According to r2SCAN with HSE06 band edges, Cu-site Nd in CuScS2 [P3m1] (in the growth that favours it most) (remark: further charges may be stable) has a formation energy with the Fermi level at midgap of 2.94 eV.